Computed values

HSE06+SOC predicts that electron transport in Bi₂Mg₄O₉ [#165] has a maximum PF/τ at room temperature of 2.4 ×10¹⁰ W/(m K² s), a maximum PF/τ at 600 K of 6.7 ×10¹⁰ W/(m K² s) and a maximum PF/τ at 900 K of 12 ×10¹⁰ W/(m K² s). r2SCAN+SOC predicts that electron transport in α-B₃O₆Sm has a maximum PF/τ at room temperature of 19 ×10¹⁰ W/(m K² s), a maximum PF/τ at 600 K of 31 ×10¹⁰ W/(m K² s) and a maximum PF/τ at 900 K of 37 ×10¹⁰ W/(m K² s).